Simulation summary

* CeCuRaS3 in Cmcm, #63: r2SCAN+rVV10 dNN(Cu–S) 2.33 Å, dNN(Ce–S) 2.79 Å, dNN(Ra–S) 3.23 Å
* SrAlON in Pca21: r²SCAN dNN(Al–N) 1.86 Å, dNN(Al–O) 1.86 Å, dNN(Sr–O) 2.48 Å
* Ca2CuAlO5 in Ima2: r²SCAN dNN(Al–O) 1.75 Å, dNN(Cu–O) 1.93 Å, dNN(Ca–O) 2.30 Å
* Al8Au3Ca3 in C2/m, #12: r²SCAN dNN(Au–Al) 2.58 Å, dNN(Al–Al) 2.67 Å, dNN(Ca–Al) 3.05 Å, dNN(Ca–Au) 3.17 Å
* Ge4MoNb in C2/m, #12: r²SCAN dNN(Mo–Ge) 2.71 Å, dNN(Nb–Ge) 2.75 Å
* V2W3Ru in I41/amd: r²SCAN dNN(V–V) 2.65 Å, dNN(V–W) 2.65 Å, dNN(W–W) 2.66 Å, dNN(W–Ru) 2.68 Å
* CaPdAuSi2 in I-4m2: r²SCAN dNN(Si–Si) 2.34 Å, dNN(Au–Si) 2.50 Å, dNN(Pd–Si) 2.50 Å, dNN(Ca–Si) 3.24 Å
* Ca2La5Y in I4/mmm, #139: r²SCAN dNN(Ca–Ca) 3.70 Å, dNN(La–La) 3.70 Å, dNN(La–Y) 3.70 Å
* Be2CuNi3 in P4/mmm, #123: r²SCAN dNN(Ni–Be) 2.21 Å, dNN(Ni–Cu) 2.48 Å
* CsFI2Pb in P4/mmm, #123: r2SCAN+rVV10 dNN(Pb–F) 2.35 Å, dNN(Pb–I) 3.22 Å, dNN(Cs–I) 3.99 Å
* Ba4AgInO in Cmcm: r²SCAN dNN(Ba–O) 2.62 Å, dNN(Ba–Ag) 3.42 Å, dNN(Ba–In) 3.65 Å
* MoTi in Imma, #74: r²SCAN dNN(Mo–Mo) 2.59 Å, dNN(Ti–Mo) 2.75 Å
* Y3MgAl in Cmcm: r²SCAN dNN(Y–Al) 3.16 Å, dNN(Y–Mg) 3.19 Å
* Au2Ca4Sr in P2_1/m, #11: r²SCAN dNN(Ca–Au) 2.99 Å, dNN(Sr–Au) 3.21 Å
* AsLi4S8Y3 in R-3m, #166: r²SCAN dNN(As–S) 2.62 Å, dNN(Li–S) 2.69 Å, dNN(Y–S) 2.71 Å
* Pt2YZr in Amm2, #38: r²SCAN dNN(Y–Pt) 2.79 Å, dNN(Zr–Pt) 2.84 Å
* Fe2NiZr8 in C2/m, #12: r²SCAN dNN(Zr–Fe) 2.31 Å, dNN(Zr–Ni) 2.68 Å
* NiSb2Ti3Zr3 in P-62m, #189: r²SCAN dNN(Ti–Ni) 2.51 Å, dNN(Zr–Ni) 2.89 Å, dNN(Ti–Sb) 2.93 Å
* Cs2CoNbS4 in P-1: r2SCAN+rVV10 dNN(Co–S) 2.25 Å, dNN(Nb–S) 2.29 Å, dNN(Cs–S) 3.52 Å
* CaPa2S6 in P-31m, #162: r2SCAN+rVV10 dNN(Pa–S) 2.64 Å, dNN(Ca–S) 2.89 Å
* AuI4In in I-4, #82: r2SCAN+rVV10 dNN(In–I) 2.75 Å, dNN(Au–I) 2.78 Å
* PbTiO3 in C2/m: r2SCAN+rVV10 dNN(Ti–O) 1.78 Å, dNN(Pb–O) 2.40 Å
* Pd15Sn4Y in P4/mmm, #123: r²SCAN dNN(Pd–Sn) 2.81 Å, dNN(Y–Pd) 2.85 Å
* AsV in Cmcm, #63: r²SCAN dNN(V–As) 2.53 Å